Simulation summary

compound; symmetry; theory; result
Sr2HfZrO6; P4/mmm, no. 123; SevenNet-l3i5 (machine-learned potential); "volume of the unit cell 144.9 Å³; number of formula units Z 1"
USiPO; Pmc2_1, no. 26; r2SCAN; "unit-cell volume 154.3 Å³; number of formula units Z 2"
BaSrZnWO6; F-43m, no. 216; r2SCAN; cell volume V (40 atoms) 522.5 Å³
ZrTi2Si2Ge; Cmmm; PET-OMat-S (machine-learned potential); "unit cell volume (12 atoms) 196.8 Å³; volume per atom 16.40 Å³"